According to DFT-r2SCAN, LaIrH3 (Cmcm, no. 63) (treated as non-magnetic) has a formation energy of -0.7 eV atom⁻¹.